DFT results

Crystal; Space group; Method; Result
CaF2-type PtGa2; -; PET-OMAD-S (machine-learned potential); "unit cell volume 207.4 Å³; number of atoms in the cell 12; volume per atom 17.28 Å³"
Si2GeP4; P21/m; PET-OMAD-S (machine-learned potential); "unit cell volume 303.7 Å³; number of formula units Z 2; volume per atom 21.69 Å³"